Calculated properties

tungstic oxide [P4/nmm]; r2SCAN meta-GGA; mean W Bader volume 8.9 Å3; mean O Bader volume 14.9 Å3
Cd(PF6)Cl [P1]; r²SCAN+rVV10; mean Cd Bader volume 16.0 Å3; mean P Bader volume 2.2 Å3; mean Cl Bader volume 28.4 Å3; mean F Bader volume 13.2 Å3
rock-salt cuprous bromide; r2SCAN meta-GGA; mean Cu Bader volume 13.2 Å3; mean Br Bader volume 25.2 Å3
LaPt2Al [P63/mmc]; r2SCAN meta-GGA; mean La Bader volume 21.4 Å3; mean Pt Bader volume 27.0 Å3; mean Al Bader volume 7.9 Å3
Mg8Zn2Sn [C2/m]; r2SCAN meta-GGA; mean Mg Bader volume 9.4 Å3; mean Zn Bader volume 49.7 Å3; mean Sn Bader volume 55.6 Å3
BaAcTcN4 [P21/m]; r2SCAN meta-GGA; mean Ba Bader volume 26.9 Å3; mean Ac Bader volume 22.7 Å3; mean Tc Bader volume 11.6 Å3; mean N Bader volume 18.5 Å3
V2Ni9Sb [P4/mmm]; r2SCAN meta-GGA; mean V Bader volume 9.2 Å3; mean Ni Bader volume 11.5 Å3; mean Sb Bader volume 16.4 Å3
V2O3F [Amm2]; r²SCAN+U; mean V Bader volume 7.5 Å3; mean O Bader volume 12.4 Å3; mean F Bader volume 11.8 Å3